DFT results

We ran DFT (r2SCAN) on a neutral In_As center in tetragonal In2GaAsSb2 (#115) (24-atom supercell, referenced to the pure elements) and found that its defect formation enthalpy ΔHf is 1.91 eV.

We ran r2SCAN+rVV10 on a neutral V_Se center in monoclinic K2Zn2Se3 (#15) (Se-rich limit) and found that its defect formation enthalpy ΔHf is 3.31 eV.

When a neutral Hf_Ga center in tetragonal Hf4InGa (#124) (24-atom supercell, referenced to the pure elements) is calculated with DFT (r2SCAN), the defect formation enthalpy ΔHf is 2.27 eV.

When a neutral Cu_i center in rhombohedral In6PAs5 (#146) (24-atom supercell, referenced to the pure elements) is calculated with hybrid DFT (HSE06) (remark: doubtful: it includes the strain energy of another functional's geometry), the defect formation enthalpy ΔHf is 1.69 eV.

When a neutral V_Si center (site 6 of 7) in monoclinic Ge5Si7 (#6) (24-atom supercell, Si-rich conditions) is calculated with DFT (LDA) (remark: doubtful: it includes the strain energy of another functional's geometry), the defect formation enthalpy ΔHf is 2.78 eV.

When a neutral Sc-on-Hf antisite in Sc3HfCo4 (Pmmm) (32-atom cell, from the pure elements) is calculated with DFT (PBEsol), the defect formation enthalpy ΔHf is 0.16 eV.

When a neutral O vacancy in Bi3Al5O12 (Ia-3d) (O-rich) is calculated with DFT (r2SCAN), the defect formation enthalpy ΔHf is 5.68 eV.

When a neutral V_In center in orthorhombic InAsSe (#63) (In-rich limit) is calculated with r2SCAN+rVV10, the defect formation enthalpy ΔHf is 1.53 eV.

We ran mBEEF on a neutral Ta_i center in trigonal TaPt2SSe5 (#156) (36-atom supercell, referenced to the pure elements) (remark: doubtful: it includes the strain energy of another functional's geometry) and found that its defect formation enthalpy ΔHf is 1.05 eV.